Computed values

- indium gallium zinc oxide in No. 10, complex of a Ga vacancy and an Al-on-Zn substitution, ordered alloy: r2SCAN (remark: the host may rearrange around Al_Zn–v_Ga(+1); Al_Zn–v_Ga can rearrange into a lower defect) metastable E(+1/0) - E_VBM 0.32 eV
- TaVC2 in No. 12: HSE06 (remark: doubtful: it includes the strain energy of another functional's geometry) heat of formation -0.61 eV atom⁻¹
- VClBr3 in No. 31, under 3 GPa: r2SCAN+rVV10 atomic volume 26.6 Å³/atom
- 2D heterostructure PtSSe/MoS2: r2SCAN+rVV10 with HSE06 band edges (remark: this method failed a lab check: barrier for holes) VBO (MoS2 − PtSSe) -0.210 eV
- Ag2GeTeS2 in Imm2, Sb on Ge's site: r2SCAN+rVV10 with HSE06 band edges ZPL energy for hole capture by the 0 charge state 0.56 eV, reorganization energy for hole capture by the q = 0 defect 0.25 eV, avg. phonon energy (h⁺ capture at q = 0) 23 meV, lower bound on the HR factor for hole capture at charge 0 11.1, classical NMP hole-capture barrier (initial charge state 0) 0.10 eV, E_em (radiative h⁺ capture, initial charge 0) 0.31 eV
- ScYSe3 in No. 12: r2SCAN+rVV10 formation energy relative to the convex hull 25 meV atom⁻¹, crystal binding energy relative to isolated atoms 5.39 eV atom⁻¹, density 4.76 g cm⁻³
- YLaSb2 in No. 166, 121Sb Mössbauer resonance: r2SCAN+rVV10 Sb isomer shift relative to InSb 1.24 mm/s, eQV_zz(Sb) -0.02 mm/s, V_zz at the Sb nucleus 0.051 ×10²¹ V/m², electric field gradient asymmetry η at the antimony nucleus 0.00
- Sn3Ba in No. 194: r2SCAN with the coupling to phonons r2SCAN Sommerfeld coefficient 6.40 mJ/(mol K²)